With r2SCAN+rVV10, we obtain for BiKSe2 [P63/mmc, No. 194] a unit cell volume of 240.4 Å³ and a number of atoms in the cell of 8.
Calculations on Cl4I2K2Sn [I4/mmm, No. 139] with PBEsol yield a unit cell volume (18 atoms) of 583.6 Å³.
With BEEF-vdW, we obtain for Ni2In3Bi [Fmm2] a unit cell volume of 490.7 Å³ and a number of atoms in the cell of 24.
With revPBE, we obtain for Ba2O6SnZr [P4/mmm, No. 123] a unit cell volume of 151.1 Å³ and a number of formula units Z of 1.
With Stillinger-Weber (force field), we obtain for CdHg4S2Se3 [Imm2] a unit cell volume (20 atoms) of 536.3 Å³ and a volume per atom of 26.82 Å³.
With r2SCAN, we obtain for Al7Ba2Zn [P-4m2, No. 115] a unit cell volume (Z = 1) of 233.7 Å³.
With r2SCAN+D4, we obtain for GeSe [Cmcm] a unit cell volume of 184.0 Å³, a number of atoms in the cell of 8 and a volume per atom of 23.00 Å³.
With PBEsol, we obtain for As3In7P3Sb [Imm2, No. 44] a unit cell volume of 779.2 Å³ and a number of atoms in the cell of 28.